compound, functional, Frohlich binding (hole) [meV], Frohlich binding (electron) [meV]
2H-tungsten(IV) telluride, r2SCAN meta-GGA, 1, 1